Calculated properties

orthorhombic Fe₄Nd₂Ba₂O₁₁ (Cmmm) | r²SCAN+U | maximum sphere-projected spin moment m_s without 4f moments: 3.83 μ_B